Calculated properties

Calculations on MnPt8Cu2 (space group C2/m, no. 12) with r2SCAN yield a N(EF) including spin-orbit coupling of 0.86 per eV per atom and a cohesive energy Ec including the spin-orbit interaction of 4.97 eV atom⁻¹. With r²SCAN+rVV10, we obtain for Y6MnBi2 (space group P-62m) a N(EF) including spin-orbit coupling of 0.30 per eV per atom. With r²SCAN+rVV10, we obtain for In2SbAs (space group P-4m2, no. 115) a N(EF) including spin-orbit coupling of 0.00 per eV per atom. With r2SCAN, we obtain for Ti3WAl (space group C2/m) a N(EF) including spin-orbit coupling of 0.84 per eV per atom and a cohesive energy Ec including the spin-orbit interaction of 5.21 eV atom⁻¹. With r²SCAN+rVV10, we obtain for Cs2PaI8 (space group C2/m, no. 12) a N(EF) including spin-orbit coupling of 0.17 per eV per atom. Calculations on BaPt2Ga (space group R-3m, no. 166) with r2SCAN yield a N(EF) including spin-orbit coupling of 0.48 per eV per atom. With r2SCAN, we obtain for ScIr5P (space group P4/mmm, no. 123) a N(EF) including spin-orbit coupling of 0.70 per eV per atom and a cohesive energy Ec including the spin-orbit interaction of 6.16 eV atom⁻¹. With r2SCAN, we obtain for ScCoSn3 (space group Cmmm) a N(EF) including spin-orbit coupling of 0.49 per eV per atom.